DFT results

orthorhombic Sr2RhIrN2 (#47); r²SCAN; unscreened free-carrier plasma energy ħω_p 5.37 eV; lowest unscreened intraband plasma energy over electric-field directions 1.56 eV; energy of the lowest-lying plasmon 12.73 eV; negative of the ratio of the real to the imaginary part of the permittivity at 633 nm 0.49; total solar absorptance of an opaque surface 43 %
rhombohedral SnPo (#160); r2SCAN+rVV10 shifted to the HSE06 gap; ordinary index no at 589 nm (E ⊥ c) 2.79; refractive index nc at 589 nm 3.25
cubic Ba2NdIrO6 (#225); r²SCAN; bulk-to-shear modulus ratio 2.34; longitudinal wave velocity 5.48 km s⁻¹; shear sound velocity 2.86 km s⁻¹; Debye-averaged speed of sound 3.20 km s⁻¹; characteristic Debye temperature Θ 383 K; κ_min 1.0 W m⁻¹ K⁻¹
Cd3Se2S (Cc); r2SCAN+rVV10 with HSE06 band edges; p-type doping limit above the VBM -0.14 eV; n-type doping limit below the CBM -0.90 eV